Compound; Space group; Method; Result
AlGa₃C₂O₂; Fmm2, #42; SCAN+rVV10; "volume of the unit cell 378.1 Å³; number of formula units Z 4"
SrPtGa₃; Cmcm, #63; DFT-r2SCAN; "volume of the unit cell 402.6 Å³; number of formula units Z 4; volume per atom 20.13 Å³"
C₅H₁₀ErNO₈; P2₁, #4; r2SCAN+rVV10; "volume of the unit cell 438.5 Å³; number of atoms in the cell 50; volume per atom 8.770 Å³"
In₂₄Al₈AsP₃₁; R3m, #160; r2SCANh; "volume of the unit cell (hexagonal axes) 4648 Å³; number of formula units Z 3"
CoNiB2; C2/m; DFT-PBEsol; "volume of the unit cell 123.3 Å³; number of formula units Z 4"
KMgCuSe2; P2/c; PET-OMat-S (machine-learned potential); volume of the unit cell (10 atoms) 271.1 Å³
Ge₃Si₅C₄; Pm, #6; DFT-PBE; "volume of the unit cell 165.0 Å³; number of atoms in the cell 12"
Au6In5; C2/m; DFT-PBEsol; volume of the unit cell (22 atoms) 450.8 Å³